According to hybrid DFT (HSE06), Sr2Ca2Bi2S (space group I4/mmm) (-4.5% uniaxial strain along [001]) has a mean transverse strain ε_trans of 0.704 %.